First-principles data

formula & symmetry & theory & cell volume V (Z = 4) [Å³] & volume per atom [Å³] \\
\hline
BiZnTi & I4/mmm, #139 & r²SCAN & 245.2 & 20.43 \\